1. Zr₃VS₈ (space group R3̄m, rhombohedral): r2SCAN+rVV10 formation energy -1.54 eV/atom
2. non-crystalline B₁₁Fe₇₆Si₁₃: r2SCAN (remark: a learned potential made the glass) density 7.01 g/cm³
3. La2GeTe (space group R-3m): HSE06 calculated band gap with spin-orbit coupling 0.00 eV
4. TaTiS₂Se₂, two-dimensional crystal: MS2 (remark: doubtful) net magnetic moment 0.14 μB/atom